{"formula": "orthorhombic TaNi2Sb2", "sg": "Pnma, No. 62", "xc": "r²SCAN+rVV10", "ρλ product along the least favorable axis [×10⁻¹⁶ Ω m²]": 191}
{"formula": "orthorhombic DyFeC2", "sg": "Amm2, No. 38", "xc": "r2SCAN meta-GGA", "ρλ product along the least favorable axis [×10⁻¹⁶ Ω m²]": 118}
{"formula": "tetragonal VPt12In3", "sg": "P4/mmm, No. 123", "xc": "r2SCAN meta-GGA", "ρλ product along the least favorable axis [×10⁻¹⁶ Ω m²]": 22.5, "transport spin polarization [%]": -1}
{"formula": "orthorhombic TbPd2Si", "sg": "Pnma, No. 62", "xc": "r2SCAN meta-GGA", "ρλ product along the least favorable axis [×10⁻¹⁶ Ω m²]": 50.7}
{"formula": "tetragonal La2Ni4Ge3Sb", "sg": "P4mm, No. 99", "xc": "r2SCAN meta-GGA", "ρλ product along the least favorable axis [×10⁻¹⁶ Ω m²]": 14.1}
{"formula": "tetragonal Zr5Co2Pt", "sg": "I4/mcm, No. 140", "xc": "r2SCAN meta-GGA", "ρλ product along the least favorable axis [×10⁻¹⁶ Ω m²]": 26.7}
{"formula": "monoclinic Co2VSe4", "sg": "C2/m, No. 12", "xc": "r2SCAN meta-GGA", "ρλ product along the least favorable axis [×10⁻¹⁶ Ω m²]": 64.9, "transport spin polarization [%]": 99}
{"formula": "tetragonal Hf4MoZn3", "sg": "P4/mmm, No. 123", "xc": "r2SCAN meta-GGA", "ρλ product along the least favorable axis [×10⁻¹⁶ Ω m²]": 29.3}